* orthorhombic FeGaGe (#70): r2SCAN μ$_{0M}$ 0.52 T, spin polarization at the Fermi level -18 %
* triclinic CsHg$_{2}$MnCl$_{8}$ (#2): r2SCAN+U+rVV10 formation enthalpy -1.2 eV/atom
* orthorhombic SrCaMnS$_{3}$ (#63): r2SCAN shifted to the HSE06 gap zero-frequency electronic refractive index 2.18, optical permittivity ε$_{opt}$ 4.75, index of refraction at 589 nm 2.28, static electronic birefringence 0.060, refractive-index anisotropy at 589 nm 0.081, Abbe number (ν$_{d}$) 15
* film of Ca(100) on Ba$_{3}$GeO(010): r2SCAN+rVV10 with HSE06 band edges (remark: this method failed a lab check: a barrier's change between two metals on one substrate) n-type Schottky barrier height 0.05 eV, p-type Schottky barrier height 0.53 eV
* Ba$_{2}$Ta$_{11}$Nb$_{4}$O$_{32}$ (#148), randomly substituted solid solution: HSE06 calculated electronic band gap 0.8 eV
* C12H11N3O3 (P-1): r2SCAN+rVV10 splitting of the top two valence bands 0.25 eV
* tetragonal ordered Zr$_{0.8}$Ti$_{0.2}$Fe (#123): r2SCAN ρ × λ (worst axis) 13.1 ×10⁻¹⁶ Ω m², spin polarisation of the current 26 %
* orthorhombic CoPSe (#29): r2SCAN shifted to the HSE06 gap zero-frequency electronic refractive index 4.01, optical permittivity ε$_{opt}$ 16.1, index of refraction at 589 nm 5.11, static electronic birefringence 0.065, refractive-index anisotropy at 589 nm 0.265, direct absorption edge (α = 1 μm⁻¹) 2.16 eV
* orthorhombic BaIrAl$_{3}$ (#74): r2SCAN average volume per atom 22 Å³/atom
* LuCuSi (P63/mmc): SevenNet-0 (machine-learned potential) formation enthalpy -0.7 eV/atom
* trigonal Al$_{6}$Se$_{5}$S (#156), +3% biaxial strain in the (0001) plane: r2SCAN+D3(BJ) conduction-band effective mass 0.46 m₀
* RbCe2Br8 (P-1): r2SCAN+U Ce 5d projected DOS at the Fermi level (states/eV per Ce atom) 0.006, Ce 4f projected DOS at the Fermi level (states/eV per Ce atom) 4.38, Br 4p projected DOS at the Fermi level (states/eV per Br atom) 0.071
* CaZn2Sb2 (P-3m1), Ho on Ca's site, in the growth that favours it most: r2SCAN+rVV10 with HSE06 band edges (remark: further charges may be stable) formation energy (E$_{F}$ = E$_{g}$/2) 0.64 eV
* 2H-WSe$_{2}$ (#194), oxygen–oxygen defect pair (O$_\text{Se}$–O$_\text{Se}$): HSE06 (remark: shallow levels aren't counted) charge state stable across the entire band gap 0 e
* orthorhombic Ca$_{5}$Al$_{2}$Sb$_{6}$ (#55): r2SCAN+rVV10 second-order elastic constant C$_{11}$ 84.3 GPa, second-order elastic constant C$_{12}$ 21.0 GPa, second-order elastic constant C$_{13}$ 22.1 GPa, second-order elastic constant C$_{22}$ 77.9 GPa, second-order elastic constant C$_{23}$ 30.3 GPa, second-order elastic constant C$_{33}$ 94.1 GPa
* monoclinic RhSF (#14): r2SCAN EFG tensor eigenvalue V$_{zz}$ for F -11.8 ×10²¹ V/m², asymmetry parameter η of the F EFG tensor 0.10
* Ba2LuVO6 (Fm-3m): PBEsol conduction-band effective mass 0.82 m₀
* tetragonal ordered ZnSn$_{0.5}$Ge$_{0.5}$N$_{2}$ (#82), 119Sn Mössbauer spectrum: r2SCAN isomer shift at Sn nuclei (CaSnO$_{3}$ or SnO$_{2}$ standard) 0.98 mm/s, quadrupole splitting ΔE$_{Q}$ of Sn 0.29 mm/s, EFG tensor eigenvalue V$_{zz}$ for Sn -3.51 ×10²¹ V/m², asymmetry parameter η of the Sn EFG tensor 0.00
* tetragonal ordered Hg$_{0.25}$Cd$_{0.75}$Te (#121): r2SCAN (remark: signs depend on the cell's orientation) nonlinear optical coefficient d$_{14}$ -135 pm/V
* orthorhombic NbIrB$_{3}$ (#63): r2SCAN wavelength at the reflectance minimum 550 nm, dip reflectivity R$_{dip}$ 51 %
* rhombohedral Ba$_{3}$W$_{2}$O$_{9}$(11$\bar{2}$0) (#167), Ba$_{3}$O$_{2}$-terminated, with O beneath: r2SCAN perpendicular relaxation of the outermost oxygen atoms away from the slab's central plane -0.04 Å
* Ca2AgSn2 (P4/mbm): r2SCAN ε″ (interband, 0.5 eV) 42, ε″ (interband, 0.75 eV) 29, ε″ (interband, 1 eV) 14, ε″ (interband, 1.25 eV) 16, ε″ (interband, 1.5 eV) 18, ε″ (interband, 2 eV) 20
* Zr2Nb (P4/nmm): r2SCAN Zr 4d projected DOS at the Fermi level (states/eV per Zr atom) 1.29, Nb 4d projected DOS at the Fermi level (states/eV per Nb atom) 1.03
* Au2RhIn (P4/mmm): r2SCAN EFG tensor eigenvalue V$_{zz}$ for Rh -5.85 ×10²¹ V/m², asymmetry parameter η of the Rh EFG tensor 0.00, EFG tensor eigenvalue V$_{zz}$ for In 8.10 ×10²¹ V/m², asymmetry parameter η of the In EFG tensor 0.00, In quadrupolar coupling constant C$_{Q}$ (absolute value) 151 MHz, frequency of the uppermost In NQR line 25.2 MHz
* monoclinic Sc$_{2}$Zn$_{3}$Al (#8): HSE06 formation enthalpy -0.4 eV/atom
* cubic TiTa$_{3}$N$_{4}$ (#221): r2SCAN formation enthalpy -1.2 eV/atom
* trigonal Eu$_{3}$O(OH)$_{4}$ (#164): r2SCAN+rVV10 color coordinate L* 39, CIELAB a* (+ red, − green) -2, b* 3, C* value in CIELAB color space 4
* NiAs-type MgTe (#194): r2SCAN ΔE relative to R3m 60.38 meV per atom
* tetragonal La$_{2}$MgZn$_{4}$In$_{3}$ (#115): r2SCAN In 5s PDOS per atom integrated over occupied states 1.4, In 5s-band center vs. E$_{F}$ (occupied states) -5.87 eV, In 5p PDOS per atom integrated over occupied states 3.0, In 5p-band center vs. E$_{F}$ (occupied states) -2.29 eV
* tetragonal ordered Rb$_{0.5}$K$_{0.5}$HCl$_{2}$ (#97): r2SCAN hole effective mass in the ab plane 1.3 m₀, c-axis hole effective mass 33 m₀
* film of cubic GeTe(100) on Sb$_{2}$Te$_{2}$Se(0001), lattice match 2: r2SCAN+rVV10 work of separation (WoS) 0.324 J/m², shortest interatomic distance across the interface 3.52 Å, interfacial dipole shift -0.00856 eV
* monoclinic ordered LaCN$_{2}$I$_{0.5}$Br$_{0.5}$ (#6): PBEsol (remark: doubtful) directionally averaged hole effective mass (harmonic mean) 0.732 m₀